1. alpha-Sr2VO4 [I4/mmm]: r2SCAN+U shifted to the HSE06 gap calculated absorption onset relative to the band gap 2.02 eV, energy at which direct absorption first reaches 10 per micrometre 4.53 eV, α at 589 nm (direct transitions only) 0.00 per μm, ideal PCE at 0.5 μm absorber thickness (direct transitions only) 1.8 %